When cubic WNiSrBaO$_{6}$ (F$\bar{4}$3m) is calculated with HSE06, the computed energy band gap is 4.55 eV.
When Sc2Rh2Zn (C2/c) is calculated with r2SCAN, the worst-axis resistivity scaling figure of merit ρ$_{0}$ × λ is 24.8 ×10⁻¹⁶ Ω m².
When tetragonal In$_{2}$Sc$_{5}$Sb (I4/mcm) is calculated with r2SCAN, the electron population outside the atomic regions per formula unit is 0.32.
We ran r2SCAN on hexagonal Mo$_{3}$Ca$_{2}$As$_{3}$ (P$\bar{6}$m2) and found that its shortest Mo–Mo distance is 2.65 Å, its Mo–As nearest-neighbor distance is 2.71 Å and its Ca–As nearest-neighbor distance is 2.89 Å.
When orthorhombic CoSc$_{2}$As (Amm2) is calculated with r2SCAN, the worst-axis resistivity scaling figure of merit ρ$_{0}$ × λ is 124 ×10⁻¹⁶ Ω m².
When a neutral Sn vacancy in Zn2Sn2As3P (C2) (Sn-rich) is calculated with r2SCAN+rVV10 (remark: ends as As on Sn's site beside a vacancy of As), the net moment change is 0.0 μB.
We ran r2SCAN on hexagonal Pd$_{7}$B$_{3}$ (P6$_{3}$mc) and found that its formation energy per atom is -0.25 eV atom⁻¹.
When C10H18CaCl2N2O4 (P21/c) is calculated with r2SCAN+rVV10, the volume per atom is 9.3 Å3/atom.
We ran r2SCAN on orthorhombic CoTi$_{3}$N (Cmcm) and found that its small-sphere absorption in water over the 400–700 nm range is 12 μm²/μm³ and its small-sphere absorption in water over the 700–1350 nm range is 4.4 μm²/μm³.
We ran a dielectric-dependent hybrid+SOC on the β-Al$_{0.5}$Ga$_{1.5}$O$_{3}$/β-Al$_{1.5}$In$_{0.5}$O$_{3}$ heterojunction on a ($\bar{2}$01) β-Ga$_{2}$O$_{3}$ substrate and found that its CBO (second layer relative to the first layer) is 0.632 eV, its computed bandgap of the first layer is 5.409 eV and its computed bandgap of the second layer is 6.107 eV.
We ran r2SCAN+U on triclinic Sr$_{2}$NiSe$_{3}$O$_{9}$ (P$\bar{1}$) and found that its ΔE$_{hull}$ is 0.0 meV/atom and its D$_{calc}$ is 4.54 g/cm3.
When orthorhombic Cu$_{2}$Sr$_{3}$O$_{5}$ (Immm) is calculated with HSE06, the largest magnitude of the magnetisation integrated over one Cu-centred atomic sphere is 0.64 μB.
We ran r2SCAN+rVV10 on SrMg$_{2}$As$_{2}$(0001) on Si(111) and found that its shortest nearest-neighbor distance across the interface is 2.45 Å.
When tetragonal PtNa$_{2}$Br$_{4}$ (I4/mmm) is calculated with r2SCAN+rVV10, the ΔE$_{hull}$ is 77 meV/atom, the E$_{coh}$ is 3.13 eV atom⁻¹, the D$_{calc}$ is 4.83 g/cm3 and the ΔH$_{f}$ (incl. SOC) is -1.073 eV atom⁻¹.
When keatite SiO$_{2}$ is calculated with r2SCAN, the Bader partial charge averaged over Si sites is 3.37 e and the Bader partial charge averaged over O sites is -1.69 e.
When HfTa2Ga (Cmcm) is calculated with r2SCAN, the elastic modulus c$_{11}$ is 218 GPa, the elastic modulus c$_{12}$ is 86.9 GPa, the elastic modulus c$_{13}$ is 175 GPa, the elastic modulus c$_{22}$ is 311 GPa, the elastic modulus c$_{23}$ is 101 GPa and the elastic modulus c$_{33}$ is 187 GPa.
When Gd3NbO7 (P-1) is calculated with r2SCAN, the Gd a-axis RMS displacement at 298 K is 0.066 Å, the root mean square displacement (RMSD) of Gd along the crystallographic b axis at 298 K is 0.069 Å, the Gd c-axis RMS displacement at 298 K is 0.072 Å, the Nb a-axis RMS displacement at 298 K is 0.057 Å, the root mean square displacement (RMSD) of Nb along the crystallographic b axis at 298 K is 0.064 Å and the Nb c-axis RMS displacement at 298 K is 0.071 Å.
When an Er$_{2}$O$_{2}$Se(0001)/MgPdF$_{6}$(0001) junction is calculated with r2SCAN+rVV10 with HSE06 band edges (remark: 4f levels left out), the VBO (film relative to the substrate) is 1.85 eV and the CBO (film relative to the substrate) is 0.59 eV.
We ran r2SCAN on orthorhombic PdCuBiSe$_{3}$ (P2$_{1}$2$_{1}$2$_{1}$) and found that its bulk modulus B$_{0}$ is 47 GPa.
We ran EAM (force field) on Ni2ZrTi (Pm) (3 + 3 superlattice) (remark: doubtful: it relaxed to a cell whose proportions differ from the given one's by over 8%) and found that its volume per atom is 15.0 Å3/atom.
We ran r2SCAN+rVV10 on monoclinic Pd$_{2}$Sr$_{3}$Sb$_{4}$ (C2/m) (remark: metallic, and in good metals electrons carry most of the heat) and found that its ratio of bulk to shear moduli (K/G) is 2.00, its longitudinal speed of sound is 3.81 km s⁻¹, its transverse speed of sound is 2.09 km s⁻¹, its mean sound velocity v$_{m}$ is 2.33 km s⁻¹, its T$_{Debye}$ is 227 K and its amorphous limit of the lattice thermal conductivity is 0.48 W/(m·K).
When electrons in CuGaGeS4 (I-4) is calculated with HSE06+SOC, the max. power factor/τ (T = 300 K) is 7.2 ×10¹⁰ W/(m K² s), the max. power factor/τ (T = 600 K) is 22 ×10¹⁰ W/(m K² s) and the max. power factor/τ (T = 900 K) is 39 ×10¹⁰ W/(m K² s).
When electron transport in monoclinic SnPtSe$_{4}$ (P2/m) is calculated with HSE06+SOC, the thermoelectric power (TEP) at 600 K with doping of 1e+18 per cubic centimetre is -710 μV K⁻¹, the thermoelectric power (TEP) at 600 K with doping of 1e+19 per cubic centimetre is -514 μV K⁻¹, the thermoelectric power (TEP) at 600 K with doping of 1e+20 per cubic centimetre is -317 μV K⁻¹ and the thermoelectric power (TEP) at 600 K with doping of 1e+21 per cubic centimetre is -129 μV K⁻¹.
When tetragonal TaTiC$_{2}$ (P4/mmm) is calculated with r2SCAN, the superconducting gap parameter Δ is 0.43 meV, the relative spread of SC gap values is 59 %, the London magnetic penetration depth is 38 nm, the superconducting coherence length is 250 nm, the renormalized Sommerfeld coefficient γ$_{0}$(1 + λ$_{ep}$) is 4.0 mJ/(K² mol of formula units) and the Fermi-level density of states g(E$_{F}$) summed over spin is 0.28 per eV per atom.